Calculated properties

[PET-MAD-S 1.6 (machine-learned potential)] cubic Hf6InBi (Pm-3, no. 200): polycrystalline longitudinal sound velocity = 3.495 km/s, polycrystalline transverse sound velocity = 1.831 km/s, Debye temperature ΘD from the average sound velocity = 217.5 K